Computed values

r2SCAN gives ScHf2Rh2 [Cmcm] a Sc 3d contribution to N(EF) in states per eV per Sc atom of 0.50, a Hf 5d contribution to N(EF) in states per eV per Hf atom of 0.66 and a Rh 4d contribution to N(EF) in states per eV per Rh atom of 0.40. r2SCAN gives Zr2RhAl3 [R-3m] a Zr 4d contribution to N(EF) in states per eV per Zr atom of 1.32, a Rh 4d contribution to N(EF) in states per eV per Rh atom of 0.53 and an Al 3p contribution to N(EF) in states per eV per Al atom of 0.25. r2SCAN predicts that Ba3Sn2Ge2 [Immm] has a Ba 5d contribution to N(EF) in states per eV per Ba atom of 0.58, a Sn 5s contribution to N(EF) in states per eV per Sn atom of 0.036, a Sn 5p contribution to N(EF) in states per eV per Sn atom of 0.41, a Ge 4s contribution to N(EF) in states per eV per Ge atom of 0.12 and a Ge 4p contribution to N(EF) in states per eV per Ge atom of 0.48. r2SCAN predicts that La5Mg4In4 [I4/m] has a La 5d contribution to N(EF) in states per eV per La atom of 0.92, a La 4f contribution to N(EF) in states per eV per La atom of 0.084, an In 5s contribution to N(EF) in states per eV per In atom of 0.019 and an In 5p contribution to N(EF) in states per eV per In atom of 0.48. r2SCAN gives La12Fe6Ge [Im-3] a La 5d contribution to N(EF) in states per eV per La atom of 0.92, a La 4f contribution to N(EF) in states per eV per La atom of 0.10, a Fe 3d contribution to N(EF) in states per eV per Fe atom of 0.66, a Ge 4s contribution to N(EF) in states per eV per Ge atom of 0.052 and a Ge 4p contribution to N(EF) in states per eV per Ge atom of 0.27. r2SCAN predicts that MgRhBi2 [P-3m1] has a Rh 4d contribution to N(EF) in states per eV per Rh atom of 0.36, a Bi 6s contribution to N(EF) in states per eV per Bi atom of 0.025 and a Bi 6p contribution to N(EF) in states per eV per Bi atom of 0.47. r2SCAN predicts that Sr3Ni6As2P4 [Immm] has a Sr 4d contribution to N(EF) in states per eV per Sr atom of 0.37, a Ni 3d contribution to N(EF) in states per eV per Ni atom of 0.72, an As 4s contribution to N(EF) in states per eV per As atom of 0.039, an As 4p contribution to N(EF) in states per eV per As atom of 0.46 and a P 3p contribution to N(EF) in states per eV per P atom of 0.51. r²SCAN+rVV10 gives YGaBr [P-3m1] an Y 4d contribution to N(EF) in states per eV per Y atom of 0.40, a Ga 4s contribution to N(EF) in states per eV per Ga atom of 0.008, a Ga 4p contribution to N(EF) in states per eV per Ga atom of 0.074 and a Br 4p contribution to N(EF) in states per eV per Br atom of 0.037. r2SCAN gives SrNi2Al3 [Cmcm] a Sr 4d contribution to N(EF) in states per eV per Sr atom of 0.51, a Ni 3d contribution to N(EF) in states per eV per Ni atom of 0.44 and an Al 3p contribution to N(EF) in states per eV per Al atom of 0.33. r2SCAN gives Sc4Sn3 [I-43d] a Sc 3d contribution to N(EF) in states per eV per Sc atom of 0.28, a Sn 5s contribution to N(EF) in states per eV per Sn atom of 0.001 and a Sn 5p contribution to N(EF) in states per eV per Sn atom of 0.011. r2SCAN gives Rh2In9 [P21/c] a Rh 4d contribution to N(EF) in states per eV per Rh atom of 0.33, an In 5s contribution to N(EF) in states per eV per In atom of 0.076 and an In 5p contribution to N(EF) in states per eV per In atom of 0.21. r2SCAN gives SrCo3P2 [C2/m] a Sr 4d contribution to N(EF) in states per eV per Sr atom of 0.20, a Co 3d contribution to N(EF) in states per eV per Co atom of 0.45 and a P 3p contribution to N(EF) in states per eV per P atom of 0.20. r2SCAN gives Ca3Pd4Ge4 [Immm] a Ca 3d contribution to N(EF) in states per eV per Ca atom of 0.29, a Pd 4d contribution to N(EF) in states per eV per Pd atom of 0.26, a Ge 4s contribution to N(EF) in states per eV per Ge atom of 0.028 and a Ge 4p contribution to N(EF) in states per eV per Ge atom of 0.52. r2SCAN predicts that MgPd6As [P4/mmm] has a Pd 4d contribution to N(EF) in states per eV per Pd atom of 0.72, an As 4s contribution to N(EF) in states per eV per As atom of 0.007 and an As 4p contribution to N(EF) in states per eV per As atom of 0.26. r2SCAN gives CaCuIn [Pnma] a Ca 3d contribution to N(EF) in states per eV per Ca atom of 0.31, a Cu 3d contribution to N(EF) in states per eV per Cu atom of 0.067, an In 5s contribution to N(EF) in states per eV per In atom of 0.037 and an In 5p contribution to N(EF) in states per eV per In atom of 0.52. r²SCAN+rVV10 predicts that Hg5TeS4 [P3m1] has a Hg 5d contribution to N(EF) in states per eV per Hg atom of 0.007, a Te 5s contribution to N(EF) in states per eV per Te atom of 0.001, a Te 5p contribution to N(EF) in states per eV per Te atom of 0.34 and a S 3p contribution to N(EF) in states per eV per S atom of 0.017. r2SCAN gives Ca3Ir4Si4 [I-43m] a Ca 3d contribution to N(EF) in states per eV per Ca atom of 0.32, an Ir 5d contribution to N(EF) in states per eV per Ir atom of 0.43 and a Si 3p contribution to N(EF) in states per eV per Si atom of 0.32. r2SCAN predicts that CoRhSb2 [P-3m1] has a Co 3d contribution to N(EF) in states per eV per Co atom of 0.76, a Rh 4d contribution to N(EF) in states per eV per Rh atom of 0.43, a Sb 5s contribution to N(EF) in states per eV per Sb atom of 0.035 and a Sb 5p contribution to N(EF) in states per eV per Sb atom of 0.27. r2SCAN predicts that MgAu6Zn2 [P-3m1] has an Au 5d contribution to N(EF) in states per eV per Au atom of 0.067 and a Zn 3d contribution to N(EF) in states per eV per Zn atom of 0.006. r2SCAN predicts that Sc4AsP2Se [P2/m] has a Sc 3d contribution to N(EF) in states per eV per Sc atom of 0.38, an As 4s contribution to N(EF) in states per eV per As atom of 0.001, an As 4p contribution to N(EF) in states per eV per As atom of 0.067, a P 3p contribution to N(EF) in states per eV per P atom of 0.050 and a Se 4p contribution to N(EF) in states per eV per Se atom of 0.050. r2SCAN gives ScNi6Zn6 [Immm] a Sc 3d contribution to N(EF) in states per eV per Sc atom of 0.75, a Ni 3d contribution to N(EF) in states per eV per Ni atom of 0.51 and a Zn 3d contribution to N(EF) in states per eV per Zn atom of 0.013. r²SCAN+rVV10 predicts that Ta2NiTe5 [Cmcm] has a Ni 3d contribution to N(EF) in states per eV per Ni atom of 0.23, a Ta 5d contribution to N(EF) in states per eV per Ta atom of 0.44, a Te 5s contribution to N(EF) in states per eV per Te atom of 0.005 and a Te 5p contribution to N(EF) in states per eV per Te atom of 0.10. r2SCAN predicts that TlRu2O8 [C2/m] has a Tl 6s contribution to N(EF) in states per eV per Tl atom of 0.020, a Tl 6p contribution to N(EF) in states per eV per Tl atom of 0.17, a Ru 4d contribution to N(EF) in states per eV per Ru atom of 1.21 and an O 2p contribution to N(EF) in states per eV per O atom of 0.47. r2SCAN gives Ca2AgIn5 [I4/mmm] a Ca 3d contribution to N(EF) in states per eV per Ca atom of 0.51, an Ag 4d contribution to N(EF) in states per eV per Ag atom of 0.067, an In 5s contribution to N(EF) in states per eV per In atom of 0.063 and an In 5p contribution to N(EF) in states per eV per In atom of 0.41.